Computed values

compound & space group & functional & electron Frohlich coupling & electron polaron binding [meV] & electron polaron mass [m_e] & hole Frohlich coupling & mean longitudinal polar phonon [meV] \\
\hline
Li$_{4}$P$_{2}$O$_{7}$ (tetralithium diphosphate) & P$\bar{1}$ & r²SCAN & 2.43 & 209 & 0.99 & 9.84 & 83 \\